First-principles data

1. CdBeS2 [Pna21], at 300 K: DFT-r2SCAN phonon thermal conductivity along the a axis 7.0 W/m·K, lattice thermal conductivity κl in the b direction 8.4 W/m·K, lattice thermal conductivity κl in the c direction 7.7 W/m·K
2. Ba2Hf3S8 [C2/m, #12], T/K = 600: r²SCAN+rVV10 phonon thermal conductivity along the a axis 1.3 W/m·K, lattice thermal conductivity κl in the b direction 1.3 W/m·K, lattice thermal conductivity κl in the c direction 1.9 W/m·K
3. Ba4PtO6 [R-3c, #167], T/K = 600: DFT-r2SCAN phonon thermal conductivity along the a axis 1.5 W/m·K, lattice thermal conductivity κl in the b direction 1.5 W/m·K, lattice thermal conductivity κl in the c direction 1.7 W/m·K
4. CuCrZrS4 [Cm], at 300 K: DFT-r2SCAN lattice heat conductivity 3.4 W/m·K, κL (isotopically pure) 3.4 W/m·K, lattice thermal conductivity of a polycrystal with 100 nm grains 2.1 W/m·K, phonon thermal diffusivity 1.8 mm²/s, isochoric heat capacity per unit volume 1.89 MJ/(m³ K), anharmonic linewidth/frequency (heat-capacity-weighted, %) 3.7
5. Cu2HgGeSeS3 [Cm, #8], T/K = 300: DFT-r2SCAN phonon thermal conductivity along the a axis 1.8 W/m·K, lattice thermal conductivity κl in the b direction 1.8 W/m·K, lattice thermal conductivity κl in the c direction 1.3 W/m·K
6. Ca2NBr [R-3m, #166], T/K = 300: DFT-r2SCAN lattice heat conductivity 5.4 W/m·K, κL (isotopically pure) 5.5 W/m·K, lattice thermal conductivity of a polycrystal with 100 nm grains 4.1 W/m·K, phonon thermal diffusivity 3.0 mm²/s, isochoric heat capacity per unit volume 1.83 MJ/(m³ K), anharmonic linewidth/frequency (heat-capacity-weighted, %) 2.5
7. Ca3Se2S [P-3m1, #164], T/K = 300: r²SCAN+rVV10 phonon thermal conductivity along the a axis 10 W/m·K, lattice thermal conductivity κl in the b direction 10 W/m·K, lattice thermal conductivity κl in the c direction 8.7 W/m·K
8. NiFeO3 [R3, #146], T/K = 600: r²SCAN+U lattice heat conductivity 5.5 W/m·K, κL (isotopically pure) 5.5 W/m·K, lattice thermal conductivity of a polycrystal with 100 nm grains 4.2 W/m·K, phonon thermal diffusivity 1.4 mm²/s, isochoric heat capacity per unit volume 3.98 MJ/(m³ K), anharmonic linewidth/frequency (heat-capacity-weighted, %) 3.3